First-principles data

- CePrH₆ (cerium praseodymium hydride) in P4/mmm: MACE-MPA-0 (machine-learned potential) cell volume V 80.59 Å³, number of formula units Z 1
- ordered PbS₀.₂₅Te₀.₇₅ in P4/mmm: HSE unit cell volume 261.9 Å³, number of atoms in the cell 8
- Gd₃O₂F₄ in I4/mmm: r²SCAN cell volume V 232.8 Å³, number of formula units Z 2
- KPdPb intermetallic in P2₁/m: r²SCAN cell volume V (Z = 2) 185.2 Å³, volume per atom 30.86 Å³
- Hf2TaNiSi4 in Pmm2: r²SCAN cell volume (8 atoms) 123.8 Å³
- Sr₄LaPt₂ intermetallic in C2/c: r²SCAN volume of the conventional unit cell 997.4 Å³, number of formula units Z 4
- Cd₃PbS₃Se in P4/mmm: PET-OMat-S (machine-learned potential) unit cell volume (8 atoms) 185.5 Å³
- MnNi₃Ge₂ (manganese nickel germanide) in P2₁/m: r²SCAN cell volume 150.7 Å³, number of atoms in the cell 12